With r2SCAN+rVV10, we obtain for Ta3Pd3Te14 (P21/m) a nearest neighbours (Ta–Te) of 2.65 Å and a nearest neighbours (Pd–Te) of 2.69 Å. With sX-LDA, we obtain for YSeI (Pmmn) (-1% equibiaxial strain in (001)) a calculated smallest direct gap of 2.587 eV, an energy relative to the unstrained cell of 1.831 meV/atom and a mean in-plane stress, positive in tension of -0.867 GPa. With PET-OMAD-S (machine-learned potential), we obtain for Rh2Al2Sn (P-3m1) a volume of 16.6 Å³ per atom. With r2SCAN+rVV10, we obtain for TlAuBr2 (C2/m) a volume of 29.8 Å³ per atom. With r2SCAN with HSE06 band edges, we obtain for Si replacing Al (Si_Al) in chalcopyrite CuAlSe2 (I-42d) (remark: further charges may be stable) a zero phonon line (hole capture at charge -1) of 1.70 eV, a relaxation energy (hole capture at charge -1) of 0.61 eV, an emission peak if radiative (hole capture at charge -1) of 1.09 eV and an emission width at 300 K (hole capture at charge -1) of 0.42 eV. Calculations on BaGeSiS4 (P21/m) with r2SCAN+rVV10 yield a mean phonon frequency (Ba) of 81 cm-1, a mean phonon frequency (Ge) of 146 cm-1, a mean phonon frequency (Si) of 394 cm-1 and a mean phonon frequency (S) of 236 cm-1. Calculations on YZr2N3 (Immm) with DFT (r2SCAN) yield a volume of 12.8 Å³ per atom. Calculations on Nb5SnB2 (I4/mcm) with DFT (r2SCAN) yield a reflectance (450 nm) of 47 %, a reflectance (550 nm) of 50 %, a reflectance (633 nm) of 54 % and a reflectance (650 nm) of 54 %.